Simulation summary

## trigonal Ba3ZnFe2O9 (space group P-3m1)
r²SCAN+U results
cell volume (Z = 1): 188.2 Å³

## monoclinic Pb2CGe (space group Cm)
DFT-PBEsol results
cell volume (Z = 4): 401.9 Å³

## VGe2 (space group I4/mmm)
hybrid DFT (HSE06) results
cell volume: 85.52 Å³
number of formula units Z: 2

## orthorhombic Ta4Nb3Te14 (space group Ama2)
r²SCAN+rVV10 results
cell volume (Z = 4): 2426 Å³
volume per atom: 28.88 Å³

## rhombohedral SrSc2FeO6 (space group R-3)
hybrid DFT (HSE06) results
cell volume (hexagonal axes, Z = 3): 374.4 Å³
volume per atom: 12.48 Å³

## tetragonal Ir3Co2 (space group I4/mmm)
DFT-PBEsol results
cell volume: 125.7 Å³
number of formula units Z: 2

## orthorhombic InGa3N2As2 (space group Cmm2)
OFR2 results
cell volume: 279.4 Å³
number of formula units Z: 2

## monoclinic BaCuF5 (space group C2/c)
DFT (r2SCAN) results
cell volume (Z = 4): 404.6 Å³

## hexagonal LaYNi4Ga2 (space group P-6m2)
DFT (r2SCAN) results
cell volume (Z = 1): 138.3 Å³
volume per atom: 17.28 Å³

## Hf3ScGe4Sb4 (space group Amm2)
PET-OMat-S (machine-learned potential) results
cell volume: 508.4 Å³
number of atoms in the cell: 24

## tetragonal YCuOSe (space group P4/nmm)
hybrid DFT (HSE06) results
cell volume (Z = 2): 131.6 Å³

## AlPO4 (space group Cc)
DFT (r2SCAN) results
cell volume (Z = 4): 373.9 Å³

## tetragonal Hf5Pt3 (space group P-4m2)
DFT (LDA) results
cell volume: 141.7 Å³
number of atoms in the cell: 8
volume per atom: 17.72 Å³

## monoclinic Na11V4O16 (space group Pm)
r²SCAN+U results
cell volume: 475.8 Å³
number of atoms in the cell: 31

## SnSi5C3Ge3 (space group Cm)
DFT-PBEsol results
cell volume (Z = 2): 378.7 Å³

## rhombohedral MgZn4S3Se2 (space group R3m)
MACE-MPA-0 (machine-learned potential) results
cell volume (hexagonal axes): 666.4 Å³
number of formula units Z: 3

## orthorhombic Ti2PdAuGa4 (space group Amm2)
DFT (r2SCAN) results
cell volume: 257.8 Å³
number of atoms in the cell: 16

## orthorhombic SnSi2 (space group Imma)
GFN1-xTB (tight binding) results
cell volume (12 atoms): 301.2 Å³
volume per atom: 25.10 Å³

## HfZrO4 (space group P-4m2)
DFT-PBEsol results
cell volume (6 atoms): 65.80 Å³

## anti-PbCl2-type Cs2Se
CHGNet 0.3.0 (machine-learned potential) results
cell volume: 566.1 Å³
number of atoms in the cell: 12

## MnFe2O3 (space group P-4m2)
r²SCAN+U results
cell volume: 150.1 Å³
number of atoms in the cell: 12
volume per atom: 12.51 Å³

## Au2Pt (space group Immm)
HISS results
cell volume: 99.61 Å³
number of formula units Z: 2
volume per atom: 16.60 Å³

## monoclinic Mo4S3Se4Te (space group Pm)
rev-vdW-DF2 results
cell volume: 240.1 Å³
number of formula units Z: 1
volume per atom: 20.00 Å³

## MgB2 (space group Cmmm)
DFT (LDA) results
cell volume: 55.09 Å³
number of atoms in the cell: 6